At the r2SCAN+U+rVV10 level, NaMn3Cl8 [C2/m] shows a saturation magnetization of 0.59 T and a spin polarization at E_F of 100 %.
At the r2SCAN+D4 level, BiICl4 [C2/c] shows an interlayer sliding barrier of 1.73 meV Å⁻².
At the r2SCAN+D4 level, Sb2Te2S [R-3m] (orbitals: S Sb Te) shows a proportion of tellurium p states at the bottom of the conduction band of a free-standing single layer of 24 %.
At the r2SCAN+U shifted to the HSE06 gap level, KCe(SO4)2 [P-1] shows a n(0) of 1.62, an optical permittivity ε_opt of 2.63, a refractive index at 589 nm of 1.63, an optical anisotropy Δn in the long-wavelength limit of 0.031, a birefringence (λ = 589 nm) of 0.033 and an Abbe no. of 88.
According to DFT (r2SCAN), a neutral C vacancy in Ba3Sc(CO3)F7 [Cmcm] (C-rich) has a ΔM_net of 0.0 μB.
At the r2SCAN+U level, perovskite MnVO3 shows a mean Mn Bader volume of 9.5 Å3, a mean V Bader volume of 6.8 Å3 and a mean O Bader volume of 11.2 Å3.
At the DFT (r2SCAN) level, MgCo2Ge2 [I4/mmm] shows an elastic constant C11 of 192 GPa, an elastic constant C12 of 95.2 GPa, an elastic constant C13 of 87.3 GPa, an elastic constant C33 of 224 GPa, an elastic constant C44 of 24.1 GPa and an elastic constant C66 of 67.9 GPa.
According to DFT (r2SCAN), La2GeRuO8 [C2] has a hole effective mass m_h* at 3° from the (001) normal of 3.3 m0, a m_h* (∥ b) of 12 m0 and an effective mass of holes at 3° to the a-axis of 21 m0.
According to r2SCAN+rVV10, LiTlHPO3 [C2] has a theoretical direct band gap with SOC of 4.20 eV.
At the HSE06 + SOC level, the interface of Ga0.3125Al0.6875N with Ga0.0625Al0.9375N on a (0001) GaN substrate shows a conduction band step from Ga0.3125Al0.6875N to Ga0.0625Al0.9375N of 0.404 eV, a theoretical bandgap of Ga0.3125Al0.6875N of 4.447 eV and a theoretical bandgap of Ga0.0625Al0.9375N of 4.930 eV.
At the r2SCAN+rVV10 with HSE06 band edges level, a Cd vacancy in CdZnTe2 [P-4m2] (at the chemical potential limit most favorable to the defect) shows a midgap formation energy of 0.72 eV.
At the DFT (r2SCAN) level, TiNbInC [P-6m2] shows a ħω_p (intraband, unscreened) of 2.92 eV, a lowest bare plasma energy over all polarisations of 2.15 eV, a lowest volume plasmon energy E_p of 16.24 eV, a solar absorptance α_s (opaque) of 47 %, a T_lum (film thickness 10 nm) of 22 % and a hyperbolic bandwidth of 0.00 eV.
At the DFT-LDA level, rock-salt YbSe [Fm-3m] shows a cell length a of 5.650 Å. When YbSe (Fm-3m) is measured, a = 5.93 Å.
At the DFT (r2SCAN) level, NiPdCu2 [P4/mmm] shows a 450 nm reflectance of 59 %, a 550 nm reflectance of 64 %, a 633 nm reflectance of 68 % and a 650 nm reflectance of 68 %.
At the r2SCAN+rVV10 level, tetragonal CsPb2Cl5 [I4/mcm] shows a square root of the per-axis mean-square displacement (MSD) of Cs at 298 K of 0.152 Å, a square root of the per-axis mean-square displacement (MSD) of Pb at 298 K of 0.148 Å and a square root of the per-axis mean-square displacement (MSD) of Cl at 298 K of 0.147 Å.
At the r2SCAN+rVV10 and HSE06 level, Mg4MnSe5 [Cm] shows a low-frequency dielectric constant of 6.8.
According to DFT-LDA, HfFe6Ge4Si2 [P6/mmm] (remark: doubtful: it includes the strain energy of another functional's geometry) has an enthalpy of formation of -0.48 eV/atom.
According to r2SCAN+rVV10, K3LaBi2S6 [C2/m] has a mean K Bader volume of 21.0 Å3, a mean La Bader volume of 21.3 Å3, a mean Bi Bader volume of 22.3 Å3 and a mean S Bader volume of 33.3 Å3.
According to r2SCAN+rVV10, MgMnSe2 [R3m] has a theoretical direct gap E_g^dir of 2.54 eV.
At the DFT (r2SCAN) level, Ca2GeB2O7 [P-421m] shows a ∂E_g/∂p of 58.4 meV/GPa, a theoretical band-gap deformation potential dE_g/d ln V of -8.39 eV, a theoretical direct band gap deformation potential ∂E_g,dir/∂ln V of -8.62 eV and a K of 144 GPa.
According to r2SCAN+rVV10, Sc2Te2Se [Cmc2_1] has a ρ of 5.09 g/cm³, an energy above the convex hull of competing phases of 15 meV atom⁻¹ and a cohesive energy of the solid of 4.83 eV/atom.
At the DD-r2SCANH level, CdO [I4/m] (+1.2% axial strain in the [100] direction) shows a theoretical lowest direct bandgap of 2.152 eV. Measurements on unstrained CdO (rocksalt, Fm-3m) find a smallest direct gap of 2.35 eV (direct optical gap).
According to DD-r2SCANH with spin-orbit coupling, wurtzite CdTe [P63mc] has a DD-r2SCANH minimum direct gap minus fundamental gap of 0.00 eV.
At the DFT (r2SCAN) level, SrIr2GeSi [P4/nmm] shows an ω_p of 3.87 eV, an rms Fermi velocity ⟨v_F²⟩^(1/2) of 4.78 ×10⁵ m/s, a ρ_0λ product of 17.0 ×10⁻¹⁶ Ω m², a lowest Drude plasma frequency of 1.75 eV, a plasma frequency along the direction where it is highest of 4.58 eV and a resistivity × MFP along the best axis of 12.3 ×10⁻¹⁶ Ω m².